K3WO3(PO4) in #156; DFT-r2SCAN; unit-cell volume: 195.5 Å³; number of atoms in the cell: 12
ordered Hf0.25Ti0.75Si0.5Ge0.5 in #47; PET-OMat-S (machine-learned potential); cell volume V (8 atoms): 130.1 Å³
HfSn2S6 in #12; MACE-MPA-0+D3(BJ) (machine-learned potential); unit-cell volume: 396.3 Å³; number of formula units Z: 2
HfScB4 in #191; DFT-HSE06; unit cell volume (6 atoms): 59.49 Å³
MgZnSnIrSbO8 in #4; DFT-HSE06; cell volume (Z = 2): 308.9 Å³
KCuGaBO4 in #82; r2SCAN+D4; cell volume (Z = 2): 170.5 Å³; volume per atom: 10.66 Å³
B2 cobalt aluminide; DFT (LDA); volume of the unit cell (Z = 1): 21.68 Å³
InAl2As3 in #156; PET-OMat-S+D3(BJ) (machine-learned potential); cell volume V: 147.5 Å³; number of atoms in the cell: 6
Ga3Al3AsSb5 in #156; PET-OMAD-S (machine-learned potential); volume of the conventional unit cell: 334.4 Å³; number of formula units Z: 1
Y4InAlSi4 in #83; revTPSS; volume of the unit cell: 205.0 Å³; number of formula units Z: 1
TiMoSi4 in #22; DFT-PBE; volume of the unit cell: 332.8 Å³; number of formula units Z: 4
MgCdSe2 in P-4m2; DFT (LDA); unit cell volume: 106.9 Å³; number of formula units Z: 1; volume per atom: 26.73 Å³
La4Ge2N in #64; DFT-r2SCAN; cell volume (28 atoms): 776.2 Å³
CrSn12 in Im-3; DFT-r2SCAN; volume of the unit cell (26 atoms): 685.3 Å³
Ga3AlAs2Bi2 in #8; PET-MAD-S 1.6+D3(BJ) (machine-learned potential); volume of the conventional unit cell: 427.3 Å³; number of formula units Z: 2
GdAsO3 in #62; DFT-r2SCAN; cell volume V (Z = 4): 287.4 Å³
MnAu in #221; PET-OMat-S (machine-learned potential) (remark: not the ground state); unit cell volume: 33.13 Å³; number of atoms in the cell: 2; volume per atom: 16.57 Å³
Ir3Zn2Ge in P4/nmm; DFT-r2SCAN; unit cell volume (Z = 2): 163.7 Å³
Hf4C3N in #221; SevenNet-l3i5 (machine-learned potential); conventional cell volume (8 atoms): 98.46 Å³
V12As3P in Fm-3; DFT-r2SCAN; unit-cell volume: 822.4 Å³; number of formula units Z: 4; volume per atom: 12.85 Å³
SrPbTi2O6 in #225; DFT-PBEsol; volume of the unit cell: 477.9 Å³; number of formula units Z: 4
Cd3(OH)BrCl4 in R-3m; HSE06+D3; unit cell volume (hexagonal axes, 60 atoms): 1277 Å³
K3VTe4 in #217; vdW-DF3-opt2; volume of the conventional unit cell: 573.5 Å³; number of atoms in the cell: 16
marcasite-type RuAs2 in Pnnm; DFT-r2SCAN; conventional cell volume: 101.2 Å³; number of atoms in the cell: 6
IrCu5 in #155; PET-OMAD-S (machine-learned potential); cell volume (hexagonal axes): 214.4 Å³; number of atoms in the cell: 18
Hf3RuZn2 in #123; DFT-PBEsol; cell volume: 102.2 Å³; number of formula units Z: 1
ordered Cd0.2Hg0.2Mg0.5Zn0.1Se in #6; PET-OMAD-S (machine-learned potential); cell volume V: 533.9 Å³; number of atoms in the cell: 20
gallium(II) sulfide in #166; r2SCAN+D4; unit-cell volume (hexagonal axes): 259.2 Å³; number of atoms in the cell: 12
NbRuBi in #216; DFT-r2SCAN; cell volume V (12 atoms): 246.9 Å³
LaGd2Al3F18 in #71; DFT-PBEsol; unit cell volume (Z = 2): 800.3 Å³
NiPtZn2 in #139; DFT-r2SCAN; unit cell volume: 103.8 Å³; number of atoms in the cell: 8
Pt2AgGa in #123; LAK; unit-cell volume (Z = 1): 65.46 Å³